Computed values

GdBi4O8 (Cm) by r²SCAN -> orbital-resolved DOS at E_F for Gd 5d (eV⁻¹ per Gd atom) 0.013, orbital-resolved DOS at E_F for Gd 4f (eV⁻¹ per Gd atom) 0.004, orbital-resolved DOS at E_F for Bi 6s (eV⁻¹ per Bi atom) 0.041, orbital-resolved DOS at E_F for Bi 6p (eV⁻¹ per Bi atom) 0.004, orbital-resolved DOS at E_F for O 2p (eV⁻¹ per O atom) 0.058
MgGa₆Al₅Nb₃O₂₄ (Cm, no. 8) by r²SCAN -> theoretical density 4.80 g/cc, decomposition energy (negative if stable) 29 meV per atom
CaAg₄Al (Cmmm, no. 65) by r²SCAN -> calcium electric field gradient (V_zz) 1.94 ×10²¹ V/m², quadrupole asymmetry parameter for calcium 0.34, Ca NQCC (absolute value) 1.92 MHz, position of the highest-frequency peak in the calcium NQR spectrum 0.406 MHz, aluminum electric field gradient (V_zz) 1.07 ×10²¹ V/m², quadrupole asymmetry parameter for aluminum 0.20
Au3SnSb (P21/m) by r2SCAN+rVV10 -> number of 5s electrons per antimony atom in filled states 1.8, E_F-referenced center of mass of the occupied Sb 5s partial DOS -9.44 eV, number of 5p electrons per antimony atom in filled states 3.5, E_F-referenced center of mass of the occupied Sb 5p partial DOS -3.21 eV
MgSn2O3 (Pnma) by HSE06+SOC -> intrinsic Seebeck coefficient along the a axis at 900 K -67 μV/K, thermopower S (undoped, b direction, 900 K) -654 μV/K
tetragonal LuLF(001) slab, 10.5 Å thick by HSE -> theoretical minimum direct energy gap 8.924 eV [measured: bulk LiLuF4 (scheelite, I41/a): band gap 10.4 eV (single crystal)]
LiGdSb₂ (P4/nmm, no. 129) by r²SCAN -> largest site-resolved magnetic moment 7.10 μ_B, saturation magnetization 0.00 T, modulus of the electron spin polarization P(E_F) 0.00 %, lowest energy among non-FM spin configurations, referenced to FM -7 meV per magnetic atom
lanthanum oxytelluride (La₂O₂Te) (I4/mmm, no. 139), using the r²SCAN-relaxed structure by r2SCANh -> theoretical electronic band gap 2.97 eV